Calculated properties

r²SCAN run on Fe1 Ge1 Ru1 Ta1 (F-43m, No. 216) finished: E_form = -0.2 eV per atom
r²SCAN run on Cd2Sn2PSb3 (C2) finished: E_form = -0.1 eV per atom
HSE06 run on HfVO3 (R3c) finished: E_form = -3.1 eV per atom
r²SCAN run on Zr4MgSn (I422) finished: E_form = -0.2 eV per atom